DFT results

## hexagonal CdK6Te4(11-20) slab (P63mc)
r2SCAN+rVV10 results
E_surf: 0.31 J/m2

## sternbergite (Fe2AgS3) (Cmce)
r2SCAN and HSE06 results
electronic dielectric constant: 7.83
ε_ion: 2.52
index of refraction (n): 2.80
optical anisotropy Δn: 0.519
normal-incidence reflectivity from ε∞: 0.224
αe: 20.5 Å³ per formula unit

## tetragonal Cr2BaAs2 (I4/mmm)
r2SCAN results
Ba 5p orbital occupancy per atom: 6.0
centre of gravity of the occupied Ba 5p states with respect to the Fermi energy: -13.77 eV
Cr 3d orbital occupancy per atom: 5.0
centre of gravity of the occupied Cr 3d states with respect to the Fermi energy: -1.87 eV
As 4s orbital occupancy per atom: 1.7
centre of gravity of the occupied As 4s states with respect to the Fermi energy: -10.95 eV

## monoclinic WMnSr2O6 (P21/c)
r2SCAN+U results
one-dimensional rms displacement of Sr atoms at 298 K: 0.090 Å
one-dimensional rms displacement of Mn atoms at 298 K: 0.074 Å
one-dimensional rms displacement of W atoms at 298 K: 0.060 Å
one-dimensional rms displacement of O atoms at 298 K: 0.094 Å

## Mg2CdS3 (Fdd2)
r2SCAN results
electron–LO-phonon coupling constant αe: 0.854
electron polaron binding energy: 38 meV
electron-polaron mass m_pol: 0.31 m_0
Fröhlich α (holes): 2.12
hole polaron binding energy: 97 meV
mean energy of the longitudinal polar phonons: 44 meV

## cubic ZrRu2Ge (Fm-3m)
r2SCAN results
Ru 4d orbital occupancy per atom: 7.5
occupied Ru 4d band centre relative to the VBM: -3.09 eV
Zr 4d orbital occupancy per atom: 3.0
occupied Zr 4d band centre relative to the VBM: -3.67 eV
Ge 4s orbital occupancy per atom: 1.3
occupied Ge 4s band centre relative to the VBM: -10.27 eV

## VRuGe (P-3m1)
r2SCAN results
C_abs/V of a small sphere in water (400–700 nm): 9.7 μm²/μm³
C_abs/V of a small sphere in water (700–1350 nm): 3.9 μm²/μm³

## monoclinic MgPa2Ca3As6 (C2/m)
r2SCAN+rVV10 results
Pa 6d orbital occupancy per atom: 3.0
Pa 5f orbital occupancy per atom: 1.6
occupied Pa 5f band centre relative to the VBM: -0.63 eV
As 4s orbital occupancy per atom: 1.6
occupied As 4s band centre relative to the VBM: -9.39 eV
As 4p orbital occupancy per atom: 4.1

## monoclinic C3H2Cl3N3 (P21/c)
r2SCAN+rVV10 results
average C Bader charge: 1.18 e
average H Bader charge: 0.51 e
average N Bader charge: -1.38 e
average Cl Bader charge: -0.14 e

## β-gallium monoselenide (P63/mmc)
PBEsol+D3(BJ) results
softest optical mode frequency at q = 0 (negative if unstable): 25.65 cm⁻¹

## orthorhombic Sr2BN2Cl (Pnma)
r2SCAN results
shear modulus G: 19.9 GPa
elastic modulus: 53 GPa

## Sc5Zr4Zn (P4/mmm)
r2SCAN results
real part of the dielectric function at 633 nm: -2.1
imaginary permittivity ε″ at 633 nm: 17

## monoclinic AlAgGe2O6 (C2/c), Mg_Al defect
HSE06 results
remark: further charges may be stable
acceptor ionization energy (0/-): 0.77 eV
trap depth Ec − Et (0/-): 2.47 eV

## tetragonal Au7MgCa2 (P-4m2)
r2SCAN results
DOS at the Fermi level: 0.35 per eV per atom

## orthorhombic MoTaHf (Imma)
r2SCAN results
C_abs/V of a small sphere in water (400–700 nm): 9.6 μm²/μm³
C_abs/V of a small sphere in water (700–1350 nm): 4.1 μm²/μm³

## tetragonal AlPt2TiCa (I-4m2)
SCAN results
remark: doubtful: it includes the strain energy of another functional's geometry
heat of formation: -1.17 eV atom⁻¹

## monoclinic Cs6OS2 (P21/c)
r2SCAN+rVV10 results
convex hull distance ΔE_hull: 6 meV atom⁻¹
cohesion energy: 2.76 eV atom⁻¹
theoretical density: 4.47 g/cc

## antifluorite dilithium sulfide (Fm-3m)
TDDFT on the F centre (PBE0, in an embedded cluster) results
TDDFT ⟨E_abs⟩ of the F center: 2.97 eV
F-centre excitation energy (lowest band component, TD-DFT): 2.97 eV
energy splitting ΔE of the F center's optical absorption band in TDDFT: 0.00 eV

## orthorhombic ZnFe9 (Cmmm)
r2SCAN results
theoretical density: 7.91 g/cc
formation energy ΔEcp relative to the most competing phases: 5 meV atom⁻¹
cohesion energy: 4.35 eV atom⁻¹
total density of states (TDOS) at EF: 0.64 per eV per atom

## triclinic C15H17FeI2N2O3 (P-1)
r2SCAN+rVV10 results
magnetic moment per atom: 0.00 μB/atom

## orthorhombic Cu5Ge (Cmmm)
vdW-DF2 results
average volume per atom: 14.1 Å3/atom

## orthorhombic ordered Sn0.5Ge0.5O2 (Cmmm)
r2SCAN results
density-of-states mass of conduction electrons: 0.23 m_0
effective conduction band density of states (300 K): 2.7e+18 cm^-3
spacing of the two lowest CBs: 4.57 eV
hole effective mass: 1.5 m_0
hole density-of-states effective mass: 1.5 m_0
effective DOS Nv (T = 300 K): 4.4e+19 cm^-3

## tetragonal Ni2PdTiGe2 (P4mm)
HISS results
remark: doubtful
average volume per atom: 13.8 Å3/atom

## r-boron nitride (R3m), -2% uniaxial strain along [11-20]
rev-vdW-DF2 results
softest optical mode frequency at q = 0 (negative if unstable): 736.7 cm⁻¹

## rhombohedral PaCe3Li3S8 (R-3m)
r2SCAN results
magnetization: 0.13 T

## a-S52Ge48
r2SCAN+rVV10 results
remark: a learned potential made the glass
density (d): 3.570 g/cc
Young's modulus E: 32.145 GPa
mean coordination: 2.927
average bond length: 2.347 Å
ΔE_form: -0.182 eV atom⁻¹

## monoclinic Sr2B2O5(101) with a CsCl-type YAg(110) overlayer
r2SCAN+rVV10 results
minimum atom–atom distance between film and substrate: 2.28 Å
interface dipole: 4.45 eV

## monoclinic Zr3ScY2N6 (C2/m)
r2SCAN results
B0: 221 GPa

## tetragonal NiMg15O16 (P4/mmm)
r2SCAN+U results
mean free path at which the normalized cumulative κph reaches 0.5 at 300 K in r²SCAN+U BTE calculations: 206.9 nm
4-phonon to total scattering rate ratio τ_4ph⁻¹/τ_tot⁻¹ for heat-carrying modes (phonon BTE, r2SCAN+U, 300 K): 4.6 %
r2SCAN+U isotope effect P = κ_pure/κ_nat − 1 on the lattice thermal conductivity at 300 K: 5.9 %

## C18H12O6Si (P-1)
r2SCAN+rVV10 results
principal component of the electric field gradient at the silicon site: -2.11 ×10²¹ V/m²
η of the EFG at Si: 0.59

## potassium ferricyanide (K3Fe(CN)6), 1M polytype
r2SCAN results
N 2p orbital occupancy per atom: 3.7
occupied N 2p band centre relative to the VBM: -2.75 eV

## MgMn3Br8 (R-3m)
r2SCAN+U+rVV10 shifted to the HSE06 gap results
threshold energy for direct absorption of 1 per micrometer: 5.13 eV
calculated offset of the absorption onset above the band gap: 0.84 eV
threshold energy for direct absorption of 10 per micrometer: 5.64 eV
direct optical absorption coefficient α at λ = 589 nm: 0.00 per μm
ideal PCE at 0.5 μm absorber thickness (direct transitions only): 0.0 %